Computed values

r2SCAN+U predicts that IrFeMgO₆ (P3̄1c) has a volume dependence of the magnetic moment, ∂ln m/∂ln V of 0.39 and a modulus of hydrostatic compression of 167 GPa.
r2SCAN predicts that GaRhFeHf (F4̄3m) has a volume dependence of the magnetic moment, ∂ln m/∂ln V of 6.01 and a modulus of hydrostatic compression of 173 GPa.
r2SCAN gives Cr₂WV₆ (P1̄) a volume dependence of the magnetic moment, ∂ln m/∂ln V of 8.28 and a modulus of hydrostatic compression of 147 GPa.
r2SCAN predicts that Ti4Co5Ni (P4/mmm) has a volume dependence of the magnetic moment, ∂ln m/∂ln V of 1.63 and a modulus of hydrostatic compression of 165 GPa.
r2SCAN gives PdVTi₄ (C2/m) a volume dependence of the magnetic moment, ∂ln m/∂ln V of 1.25 and a modulus of hydrostatic compression of 132 GPa.
r2SCAN gives PtMn₄Ti₅ (P4/mmm) a volume dependence of the magnetic moment, ∂ln m/∂ln V of 5.41 and a modulus of hydrostatic compression of 127 GPa.
r2SCAN gives FeTi₆S₂ (P6̄2m) a volume dependence of the magnetic moment, ∂ln m/∂ln V of 8.18 and a modulus of hydrostatic compression of 146 GPa.
r2SCAN gives Ru₅V₄Hf (P4/mmm) a volume dependence of the magnetic moment, ∂ln m/∂ln V of 5.85 and a modulus of hydrostatic compression of 237 GPa.
r2SCAN gives CuPt₆Ni (P4/mmm) a volume dependence of the magnetic moment, ∂ln m/∂ln V of 1.01 and a modulus of hydrostatic compression of 247 GPa.
r2SCAN gives AlGaCo₄Mn₂ (P4/mmm) a volume dependence of the magnetic moment, ∂ln m/∂ln V of 0.89 and a modulus of hydrostatic compression of 191 GPa.
r2SCAN gives Ir₃Co₃Ti₂ (Pmmm) a volume dependence of the magnetic moment, ∂ln m/∂ln V of 2.13 and a modulus of hydrostatic compression of 217 GPa.
r2SCAN predicts that Sc6SbO12 (R-3) has a volume dependence of the magnetic moment, ∂ln m/∂ln V of 0.27 and a modulus of hydrostatic compression of 161 GPa.
r2SCAN predicts that CuCo₄Zr (F4̄3m) has a volume dependence of the magnetic moment, ∂ln m/∂ln V of 1.09.
r2SCAN gives CuRuO₅As (P1̄) a volume dependence of the magnetic moment, ∂ln m/∂ln V of 0.37 and a modulus of hydrostatic compression of 128 GPa.
r2SCAN gives CrV2Te4 (Cm) a volume dependence of the magnetic moment, ∂ln m/∂ln V of 0.33 and a modulus of hydrostatic compression of 55.7 GPa.
r2SCAN predicts that Pd₆MnY (P4/mmm) has a volume dependence of the magnetic moment, ∂ln m/∂ln V of 0.16 and a modulus of hydrostatic compression of 146 GPa.
r2SCAN predicts that AlFeRu₂ (Fm3̄m) has a volume dependence of the magnetic moment, ∂ln m/∂ln V of 0.73 and a modulus of hydrostatic compression of 231 GPa.
r2SCAN gives ZnIr₂Ni₅ (Fmm2) a volume dependence of the magnetic moment, ∂ln m/∂ln V of 2.82 and a modulus of hydrostatic compression of 231 GPa.
r2SCAN gives Fe₃Ge (Pm3̄n) a volume dependence of the magnetic moment, ∂ln m/∂ln V of 0.61 and a modulus of hydrostatic compression of 154 GPa.
r2SCAN predicts that In₂TiMg (P4/mmm) has a volume dependence of the magnetic moment, ∂ln m/∂ln V of 1.53 and a modulus of hydrostatic compression of 72.6 GPa.
r2SCAN gives PtCo₂V₂ (P4/mbm) a volume dependence of the magnetic moment, ∂ln m/∂ln V of 6.20 and a modulus of hydrostatic compression of 235 GPa.
r2SCAN gives PdNi₂Se₄ (Fd3̄m) a volume dependence of the magnetic moment, ∂ln m/∂ln V of 8.15 and a modulus of hydrostatic compression of 99.1 GPa.
r2SCAN predicts that GaPdNb₆ (Pm3̄) has a volume dependence of the magnetic moment, ∂ln m/∂ln V of 0.96 and a modulus of hydrostatic compression of 183 GPa.
r2SCAN predicts that Mn₂Te₃ (P2₁/m) has a volume dependence of the magnetic moment, ∂ln m/∂ln V of 0.36 and a modulus of hydrostatic compression of 36.5 GPa.